DFT results

r²SCAN run on TcNiSi2 (P4/mmm) finished: total spin moment per formula unit = 0.00 μB
GGA-PBE run on CuCo6 (Cmcm) (remark: another spin order may be lower) finished: net moment per formula unit = 10.07 μB